formula & symmetry & theory & spin contribution to the magnetization [T] \\
\hline
tetragonal V4MnRu3 & P4/mmm, tetragonal & r2SCAN with spin–orbit coupling & 0.21 \\